Calculated properties

We ran DFT (r2SCAN) on NbSnBaN3 in No. 14 and found that its volume of the unit cell (24 atoms) is 456.5 Å³. When Sn5SSe2Te2 in R3m is calculated with PET-OMat-S (machine-learned potential), the volume of the unit cell (hexagonal axes) is 879.0 Å³ and the number of formula units Z is 3. When NbYTlO2 in No. 143 is calculated with DFT (r2SCAN), the volume of the unit cell is 1381 Å³ and the number of formula units Z is 15. When InGa3As3Sb in P3m1 is calculated with hybrid DFT (HSE06), the volume of the unit cell is 206.5 Å³, the number of atoms in the cell is 8 and the volume per atom is 25.81 Å³. We ran DFT (PBEsol) on Al3YN4 in No. 166 and found that its volume of the unit cell (hexagonal axes, 24 atoms) is 234.3 Å³ and its volume per atom is 9.763 Å³. When Sc2C in No. 164 is calculated with r²SCAN+D4, the volume of the unit cell (3 atoms) is 53.58 Å³. When La3Se2S in No. 71 is calculated with DFT (PBEsol), the volume of the unit cell is 315.6 Å³ and the number of atoms in the cell is 12. We ran rVV10 on TeSbI in No. 11 and found that its volume of the unit cell is 227.1 Å³ and its number of atoms in the cell is 6. When Ni3MnTe2Se2 in No. 35 is calculated with hybrid DFT (HSE06), the volume of the unit cell is 327.7 Å³ and the number of atoms in the cell is 16. We ran LAK on Zn2Li5P3 in No. 44 and found that its volume of the unit cell is 297.6 Å³ and its number of atoms in the cell is 20. We ran SevenNet-l3i5 (machine-learned potential) on AgPd2W in No. 123 and found that its volume of the unit cell is 63.27 Å³ and its number of formula units Z is 1. We ran DFT (r2SCAN) on WHfBaO6 in No. 33 and found that its volume of the unit cell (Z = 4) is 510.1 Å³. We ran DFT (r2SCAN) on InAgPdSr in No. 160 and found that its volume of the unit cell (hexagonal axes, Z = 3) is 302.3 Å³ and its volume per atom is 25.19 Å³. We ran WC on Ga2CuAsTe2 in No. 119 and found that its volume of the unit cell (Z = 2) is 310.6 Å³. When rutile VO2 in P42/mnm is calculated with DFT (r2SCAN), the volume of the unit cell is 58.34 Å³ and the number of atoms in the cell is 6. When RhAg2F6 in No. 14 is calculated with DFT (r2SCAN), the volume of the unit cell is 282.4 Å³ and the number of formula units Z is 2. When SnCoSb2 in No. 160 is calculated with DFT (PBEsol), the volume of the unit cell (hexagonal axes, 12 atoms) is 329.5 Å³ and the volume per atom is 27.46 Å³. We ran DFT (r2SCAN) on Bi4Sc5Te in No. 87 and found that its volume of the unit cell (20 atoms) is 537.6 Å³. We ran DFT (r2SCAN) on ZnPd3 in No. 194 and found that its volume of the unit cell (8 atoms) is 116.5 Å³ and its volume per atom is 14.56 Å³. We ran DFT (r2SCAN) on Ag in No. 225 and found that its volume of the unit cell is 69.26 Å³ and its number of atoms in the cell is 4. When HgHfSe2 in No. 166 is calculated with DFT (r2SCAN), the volume of the unit cell (hexagonal axes) is 374.5 Å³ and the number of formula units Z is 3. When Fe4GdC in No. 191 is calculated with PBE+U, the volume of the unit cell (12 atoms) is 152.8 Å³. When t-Te is calculated with DFT-LDA, the volume of the unit cell is 93.78 Å³ and the number of atoms in the cell is 3. When UCaSr2O6 in No. 14 is calculated with DFT (r2SCAN), the volume of the unit cell is 305.0 Å³ and the number of formula units Z is 2. We ran r²SCAN+D4 on Y2GeI2 in No. 166 and found that its volume of the unit cell (hexagonal axes, Z = 3) is 494.3 Å³ and its volume per atom is 32.95 Å³. We ran DFT (PBEsol) on W4Ti5 in No. 164 and found that its volume of the unit cell is 141.9 Å³ and its number of atoms in the cell is 9. We ran DFT (PBEsol) on SnNb4HfC4 in No. 160 and found that its volume of the unit cell (hexagonal axes, Z = 3) is 393.9 Å³ and its volume per atom is 13.13 Å³. We ran DFT (r2SCAN) on Ni3InC in P63/mmc and found that its volume of the unit cell is 114.2 Å³, its number of formula units Z is 2 and its volume per atom is 11.42 Å³. When Sc5Ta3N10 in C2/m is calculated with DFT (r2SCAN), the volume of the unit cell is 435.6 Å³ and the number of atoms in the cell is 36. When ZrAsPS6 in No. 6 is calculated with DFT (r2SCAN), the volume of the unit cell is 471.1 Å³, the number of atoms in the cell is 18 and the volume per atom is 26.17 Å³. We ran PET-OMAD-S (machine-learned potential) on KNaSe in F-43m and found that its volume of the unit cell is 380.4 Å³ and its number of formula units Z is 4. We ran mBEEF on HoFe2B2 in I4/mmm and found that its volume of the unit cell (Z = 2) is 120.9 Å³.